Calculated properties

A15 niobium-tin (Pm-3n)
functional: PBE
conventional cell volume: 150.8 Å³
number of atoms in the cell: 8

Cr2B3 (Cmcm)
functional: r²SCAN
conventional cell volume: 161.6 Å³
number of formula units Z: 4

TiHfTe10 (Amm2)
functional: PBE+D3(BJ)
conventional cell volume: 746.3 Å³
number of formula units Z: 2

sulvanite Cu3NbS4 (P-43m)
functional: PBEsol
conventional cell volume (8 atoms): 159.2 Å³

Mn2RaO3 (Immm)
functional: r2SCAN+U
conventional cell volume (12 atoms): 177.6 Å³

Cs3SbO3 (P2_13)
functional: r²SCAN
conventional cell volume (Z = 4): 780.4 Å³

ZrTiO4 (P4/nbm)
functional: PBE
conventional cell volume (12 atoms): 128.5 Å³

CaNi (Pm-3m)
functional: r²SCAN
conventional cell volume (Z = 1): 39.66 Å³

AgLiI2 (P3m1)
functional: r2SCAN+rVV10
conventional cell volume (Z = 1): 133.4 Å³

Ca6SO2I6 (P-31m)
functional: vdW-DF-cx
conventional cell volume: 415.5 Å³
number of atoms in the cell: 15
volume per atom: 27.70 Å³

CsKScBiTe4 (P2/m)
functional: LDA
conventional cell volume (8 atoms): 272.7 Å³

Cu8VNb3 (C2/m)
functional: PET-OMat-S (machine-learned potential)
conventional cell volume: 326.4 Å³
number of atoms in the cell: 24

strontium metaborate (C2/c)
functional: r²SCAN
conventional cell volume (Z = 4): 343.8 Å³

CuPbO2 (Imma)
functional: SCAN
conventional cell volume: 225.3 Å³
number of formula units Z: 4
volume per atom: 14.08 Å³

Ga2In6N (Fm-3m)
functional: r²SCAN
conventional cell volume (Z = 4): 813.7 Å³

Nb2PtTe6 (C2/m)
functional: r2SCAN+D4
conventional cell volume: 497.9 Å³
number of formula units Z: 2
volume per atom: 27.66 Å³

CaPbB2O6 (R-3)
functional: r2SCAN+rVV10
conventional cell volume (hexagonal axes, Z = 3): 345.9 Å³
volume per atom: 11.53 Å³

Al12Ni3CuNb8 (R-3m)
functional: PET-OMat-S (machine-learned potential)
conventional cell volume (hexagonal axes): 1087 Å³
number of atoms in the cell: 72

CoIr4 (R-3m)
functional: PET-OMat-S (machine-learned potential)
conventional cell volume (hexagonal axes, Z = 3): 208.5 Å³

Ti7W5 (Cmmm)
functional: PET-MAD-S 1.6 (machine-learned potential)
conventional cell volume (Z = 2): 396.8 Å³
volume per atom: 16.53 Å³

fluorite-type lutetium dihydride (Fm-3m)
functional: PBEsol
conventional cell volume (Z = 4): 121.7 Å³

Cu2Al3 (I4/mmm)
functional: PET-MAD-S 1.6 (machine-learned potential)
conventional cell volume (Z = 2): 137.3 Å³

AlTl2F5 (P4/mbm)
functional: r²SCAN
conventional cell volume (Z = 2): 286.6 Å³

Co17P8 (Fm-3m)
functional: r²SCAN
conventional cell volume (Z = 4): 1098 Å³